Simulation summary

Crystal  Space group  Functional  Result
SnYF7  P21/c, #14  DFT (r2SCAN)  electron mass (at 4° from the normal to the ab plane) 0.76 m_e; electron mass (along b) 0.87 m_e; electron mass (at 4° from a) 0.94 m_e
BaSrMgSe3  Pnma  r²SCAN+rVV10  electron mass (along b) 0.34 m_e; electron mass (along a) 0.46 m_e; electron mass (along c) 0.67 m_e
Al2K3P3  P21/m, #11  r²SCAN+rVV10  electron mass (along b) 0.64 m_e; electron mass (at 2° from c) 0.88 m_e; electron mass (at 2° from the normal to the bc plane) 7.8 m_e
C4H10Cl2S2Zn  P21/c, #14  r²SCAN+rVV10  electron mass (along b) 2.8 m_e; electron mass (at 8° from c) 3.3 m_e; electron mass (at 8° from the normal to the bc plane) 4.9 m_e
Mg2FeNb2O8  C2/c  r²SCAN+U  electron mass (at 28° from the normal to the ab plane) 2.2 m_e; electron mass (at 13° from [10−1]) 2.9 m_e; electron mass (along b) 11 m_e
amminetrihydridoboron  Cmc21, #36  r²SCAN+rVV10  electron mass (along b) 0.67 m_e; electron mass (along a) 0.69 m_e; electron mass (along c) 1.0 m_e
Al2(B3O7)(OH)  Pnma  DFT (r2SCAN)  electron mass (along a) 0.58 m_e; electron mass (along c) 0.61 m_e; electron mass (along b) 0.69 m_e
ScPO4  P63mc  DFT (r2SCAN)  electron mass (in the ab plane) 5.5 m_e; electron mass (along c) 2.9 m_e
MnPb5Sb2O11  Cmcm, #63  r²SCAN+U  electron mass (along c) 0.27 m_e; electron mass (along a) 0.29 m_e; electron mass (along b) 0.31 m_e
AlSBr  C2/m, #12  r²SCAN+rVV10  electron mass (along b) 0.20 m_e; electron mass (at 7° from c) 1.9 m_e; electron mass (at 7° from the normal to the bc plane) 11 m_e
K4Na3AgCl8  R-3m  r²SCAN+rVV10  electron mass (in the ab plane) 0.45 m_e; electron mass (along c) 0.47 m_e
NpRbGeO5  C2/c, #15  DFT (r2SCAN)  electron mass (at 8° from c) 4.2 m_e; electron mass (at 8° from the normal to the bc plane) 6.4 m_e; electron mass (along b) 18 m_e
Ag2VO6As  P-1, #2  DFT (r2SCAN)  electron mass (at 7° from a) 1.2 m_e; electron mass (at 16° from the normal to the ab plane) 7.2 m_e; electron mass (at 15° from b) 19 m_e
C13H20Cl2N2Ru  Cc, #9  r²SCAN+rVV10  electron mass (along c) 2.6 m_e; electron mass (along b) 6.8 m_e
Na8OBr3Cl3  R-3m, #166  r²SCAN+rVV10  electron mass (in the ab plane) 0.47 m_e; electron mass (along c) 0.50 m_e
RhAg2TlF8  P2/m, #10  DFT (r2SCAN)  electron mass (at 5° from [101]) 0.60 m_e; electron mass (along [10−1]) 1.2 m_e; electron mass (along b) 1.4 m_e
BaSrCa2Se4  P2/m  r²SCAN+rVV10  electron mass (at 4° from [10−1]) 0.40 m_e; electron mass (across that direction) 0.46 m_e
In2MnTlO6  P1, #1  r²SCAN+U  electron mass (at 8° from [111]) 0.24 m_e; electron mass (across that direction) 0.26 m_e
AuKCl2  R-3m, #166  r²SCAN+rVV10  electron mass (in the ab plane) 1.4 m_e; electron mass (along c) 0.27 m_e
titanium niobium phosphate  R3c, #161  DFT (r2SCAN)  electron mass (in the ab plane) 6.5 m_e; electron mass (along c) 5.5 m_e
SnK2Se3  P-1, #2  r²SCAN+rVV10  electron mass (at 10° from [01−1]) 0.37 m_e; electron mass (at 13° from [1−1−1]) 0.48 m_e; electron mass (at 15° from a) 0.63 m_e
OsCd2Na3O6  C2/m, #12  DFT (r2SCAN)  electron mass (along b) 0.98 m_e; electron mass (along a) 2.7 m_e; electron mass (normal to the ab plane) 49 m_e
PaKSb2  R-3m, #166  r²SCAN+rVV10  electron mass (in the ab plane) 16 m_e; electron mass (along c) 6.2 m_e
K2CdFeO4  I-4  r²SCAN+U  electron mass (in the ab plane) 9.8 m_e; electron mass (along c) 18 m_e
UInSr2O6  P21/c, #14  r²SCAN+U  electron mass (along b) 1.4 m_e; electron mass (along a) 1.9 m_e; electron mass (normal to the ab plane) 25 m_e
MnP2O7  P63/m, #176  r²SCAN+U  electron mass (in the ab plane) 11 m_e; electron mass (along c) 2.3 m_e
MnBiSe2Cl  C2/m, #12  r²SCAN+rVV10  electron mass (along b) 0.21 m_e; electron mass (at 22° from [101]) 0.61 m_e; electron mass (at 6° from [10−1]) 0.80 m_e
Nb3LaO9  C2, #5  DFT (r2SCAN)  electron mass (at 19° from a) 45 m_e; electron mass (across that direction) 0.51 m_e
orthorhombic zinc monoarsenide  -  DFT (r2SCAN)  electron mass (along a) 0.20 m_e; electron mass (along c) 0.21 m_e; electron mass (along b) 0.21 m_e
SnCu3Cs2F12  R-3m, #166  DFT (r2SCAN)  electron mass (in the ab plane) 2.6 m_e
bismuthyl fluoride  Pnma, #62  r²SCAN+rVV10  electron mass (along a) 0.63 m_e; electron mass (along b) 1.0 m_e; electron mass (along c) 1.5 m_e
Na2CrHf2S6  C2/m  DFT (r2SCAN)  electron mass (along b) 0.82 m_e; electron mass (normal to the bc plane) 1.3 m_e; electron mass (along c) 4.3 m_e